Calculated properties

Crystal	Space group	Case	Method	Remark	Result
monoclinic Al48Ge11O96Sn	C2/m	-	HSE06	-	theoretical band gap with SOC 5.90 eV
BaRuGa3	Cm	-	r²SCAN	-	Ba 5p orbital occupancy per atom 5.9; EF-referenced center of mass of the occupied Ba 5p partial DOS -13.86 eV; Ru 4d orbital occupancy per atom 7.5; EF-referenced center of mass of the occupied Ru 4d partial DOS -2.41 eV; Ga 4s orbital occupancy per atom 1.3; EF-referenced center of mass of the occupied Ga 4s partial DOS -6.27 eV
monoclinic Bi2O6Ru	C2/m	(100)-plane biaxial strain: -1.6%	r²SCAN	-	longest Bi–neighbour distance in the first coordination sphere 2.629 Å; lattice strain Δd/d0 of the (100) planes 2.097 %
tetragonal Mn4OsV5	P4/mmm	(105) surface	r²SCAN	-	surface energy γ 2.39 J m⁻²
monoclinic F3N2PSr6	C2/m	-	r²SCAN	-	⟨q_Bader⟩(Sr) 1.46 e; ⟨q_Bader⟩(P) -2.03 e; ⟨q_Bader⟩(N) -2.00 e; ⟨q_Bader⟩(F) -0.91 e
Tl2SrSnCl6	R3	-	r2SCAN+rVV10	-	distance to the convex hull 69 meV atom⁻¹; cohesive energy Ec 3.47 eV per atom; density 4.38 g cm⁻³; formation enthalpy with spin-orbit coupling -1.635 eV per atom
Tm/6H-SiC(000-1) metal-semiconductor junction	-	-	r2SCAN with HSE06 band edges	this method failed its lab check; 4f levels left out	barrier height ΦBn 1.96 eV; barrier height ΦBp 0.95 eV
tetragonal Ba2CaCu2O6Zn	P4/mmm	-	r2SCAN+U	-	distance to the convex hull 59 meV atom⁻¹; density 5.38 g cm⁻³
Ti3Au4Sn4	I-42m	-	r²SCAN	-	me* 1.00 m_e
hexagonal AlN2SiTi4	P-6m2	-	r²SCAN	-	shear elastic modulus 127 GPa; elastic modulus (E) 307 GPa
rhombohedral EuNi6S8	R-3	-	r²SCAN	-	mean atomic volume 16.5 Å^3/atom
orthorhombic Co13Ga3	Amm2	-	r²SCAN	-	bulk modulus K 185 GPa